Calculated properties

compound & space group & system & experimental value & method & result \\
\hline
Na2Ti2Sb2O & I4/mmm & (103) surface, ending in TiO over Sb and, on the other side, ending in Sb over Na & - & r2SCAN meta-GGA & mean surface energy 0.76 J/m²; mean tensile surface stress averaged over directions 0.1 N/m \\
ordered Hg0.5Cd0.25Zn0.25S & I-42m & (110) surface, outermost layer CdZnS2, subsurface S and, on the other side, outermost layer S, subsurface 2 Hg & - & r2SCAN meta-GGA & mean surface energy 0.36 J/m²; filled surface states above valence top 0.13 eV; mean tensile surface stress averaged over directions 0.2 N/m \\
ordered Hg0.4Cd0.6Se0.2S0.8 & I-4m2 & (001) surface, outermost layer a half-occupied layer of Hg, subsurface S and, on the other side, outermost layer a half-occupied layer of Hg, subsurface Se & - & r²SCAN+rVV10 & mean surface energy 0.28 J/m²; mean tensile surface stress averaged over directions 0.2 N/m \\
Cu2O & Imma & (100) surface, outermost layer a half-occupied layer of Cu, subsurface CuO & - & r2SCAN meta-GGA & mean surface energy 0.48 J/m²; mean tensile surface stress averaged over directions -1.0 N/m \\
Cs3InP2 & P-1 & (001) surface, outermost layer Cs, subsurface Cs and Cs and, on the other side, outermost layer Cs, subsurface Cs and P & - & r²SCAN+rVV10 & mean surface energy 0.28 J/m²; empty surface states below conduction bottom 0.23 eV; mean tensile surface stress averaged over directions 0.4 N/m \\
Sr2Au3GaAl4 & P-4m2 & (100) surface, outermost layer SrAuGaAl2, subsurface SrAu2Al2 and, on the other side, outermost layer SrAu2Al2, subsurface SrAuGaAl2 & - & r2SCAN meta-GGA & mean surface energy 1.00 J/m²; mean tensile surface stress averaged over directions 1.1 N/m \\
YRuGa3 & Pm-3m & (111) surface, outermost layer 3 Ga, subsurface Ga and, on the other side, outermost layer 3 Y, subsurface 3 Ga & - & r2SCAN meta-GGA & mean surface energy 1.53 J/m²; mean tensile surface stress averaged over directions 1.5 N/m \\
Ba5Ga5Sn & P-6m2 & (10-11) surface, outermost layer BaGa, subsurface 2 Ba and, on the other side, outermost layer BaGa, subsurface Ba & - & r2SCAN meta-GGA & mean surface energy 0.58 J/m²; mean tensile surface stress averaged over directions 0.5 N/m \\
W2Rh3Zn & P4/mmm & (100) surface, outermost layer W2Zn, subsurface 3 Rh and, on the other side, outermost layer 3 Rh, subsurface W2Zn & - & r2SCAN meta-GGA & mean surface energy 2.81 J/m²; mean tensile surface stress averaged over directions 2.3 N/m \\
MnIn4SnS8 & R3m & (0001) surface, outermost layer Mn, subsurface In and, on the other side, outermost layer 3 S, subsurface S & - & r2SCAN meta-GGA & mean surface energy 0.41 J/m²; mean tensile surface stress averaged over directions 0.6 N/m \\
14H-SiC & - & (10-11) surface, outermost layer Si, subsurface C (out of SiC), SiC (out of Si3C3), Si (out of SiC), C, Si, C, a half-occupied layer of Si2C2 and Si3C3 and, on the other side, outermost layer a half-occupied layer of Si2C2, subsurface C (out of SiC), Si, Si2C2 (out of Si3C3), C, SiC, Si (out of SiC) and Si3C3 & SiC (phase not stated): mean surface energy = 2.8 J/m² (ceramic) & r2SCAN meta-GGA & mean surface energy 3.83 J/m²; mean tensile surface stress averaged over directions -1.0 N/m \\
ordered MgSnAs0.5P1.5 & C2 & (100) surface, outermost layer a half-occupied layer of AsP, subsurface MgSn & - & r²SCAN+rVV10 & mean surface energy 0.93 J/m²; filled surface states above valence top 0.47 eV; empty surface states below conduction bottom 0.52 eV; mean tensile surface stress averaged over directions 1.1 N/m \\
Sr4Ca3Sn3N2 & Cmmm & (021) surface, outermost layer Sr, subsurface CaN and, on the other side, outermost layer Sr, subsurface Sn & - & r2SCAN meta-GGA & mean surface energy 0.75 J/m²; mean tensile surface stress averaged over directions 0.6 N/m \\
Sm3Ir2Si2 & Cmcm & (001) surface, ending in SmIr over Sm and, on the other side, ending in Sm over Si & - & r2SCAN meta-GGA & mean surface energy 1.37 J/m²; mean tensile surface stress averaged over directions 1.8 N/m \\
Zr3RuO & Cmcm & (021) surface, ending in half a plane of Zr over Zr and Ru and, on the other side, ending in half a plane of Zr over O & - & r2SCAN meta-GGA & mean surface energy 1.97 J/m²; mean tensile surface stress averaged over directions 0.1 N/m \\
Nb4NiP & P4/mcc & (100) surface, outermost layer P, subsurface Nb and, on the other side, outermost layer Nb, subsurface Nb and Ni & - & r2SCAN meta-GGA & mean surface energy 2.59 J/m²; mean tensile surface stress averaged over directions 2.8 N/m \\
ZnGeAs2 & R3m & (10-11) surface, outermost layer As, subsurface Ge and, on the other side, outermost layer Zn, subsurface As & - & r2SCAN meta-GGA & mean surface energy 0.83 J/m²; mean tensile surface stress averaged over directions 2.2 N/m \\
GdBe13 & Fm-3c & (100) surface, outermost layer Gd, subsurface 2 Be and, on the other side, outermost layer 2 Be, subsurface 2 Be and 5 Be & - & r2SCAN meta-GGA & mean surface energy 2.31 J/m²; mean tensile surface stress averaged over directions 1.6 N/m \\
TiW2AlC2 & P63/mmc & (10-11) surface, outermost layer Al (out of AlC), subsurface W, W, C (out of AlC), Ti, C, AlC and W and, on the other side, outermost layer W, subsurface C, Al (out of AlC), W, Ti, W, C (out of AlC) and C & - & r2SCAN meta-GGA & mean surface energy 2.27 J/m²; mean tensile surface stress averaged over directions 2.7 N/m \\
Heusler LuPd2In & - & (100) surface, outermost layer 2 Pd, subsurface LuIn and, on the other side, outermost layer LuIn, subsurface 2 Pd & - & r2SCAN meta-GGA & mean surface energy 1.53 J/m²; mean tensile surface stress averaged over directions 1.6 N/m \\
full-Heusler Co2FeAl & - & (111) surface, outermost layer a half-occupied layer of Co, subsurface Al and, on the other side, outermost layer a half-occupied layer of Co, subsurface Fe & - & r2SCAN meta-GGA & mean surface energy 2.90 J/m²; mean tensile surface stress averaged over directions 1.4 N/m \\
CoGa5 & I4/mcm & (101) surface, ending in Ga over Co and, on the other side, ending in 3 Ga over Ga & - & r2SCAN meta-GGA & mean surface energy 1.13 J/m²; mean tensile surface stress averaged over directions 0.6 N/m \\